At the r2SCANh level, triclinic CrO48Sr24W7 (P-1) shows a net magnetic moment of 0.00 μB per formula unit.
At the r2SCAN+D4 level, orthorhombic antimony(III) chloride (Pnma) shows a net magnetic moment of 0.00 μB per formula unit.
At the r2SCAN+rVV10 level, D022-scandium trialuminide (I4/mmm) shows a total spin moment of 0.00 μB per formula unit.
At the r2SCAN+U+rVV10 level, monoclinic Fe3(PO4)2·8H2O (C2/m) (remark: the magnetic order is undecided) shows a magnetic moment per formula unit of 4.00 μB.
According to WC, orthorhombic Ca2EuSn4 (Immm) (remark: another spin order may be lower) has a net moment per formula unit of 7.03 μB.
At the r²SCAN level, monoclinic Mg2O4Pd (Cm) shows a total spin moment of 0.00 μB per formula unit.
At the r²SCAN level, Sr8Pd23AuO32 (I-4m2) shows a net moment per formula unit of 0.00 μB.
According to r²SCAN, monoclinic B2GeIn3Ir4 (C2) has a net magnetic moment of 0.00 μB per formula unit.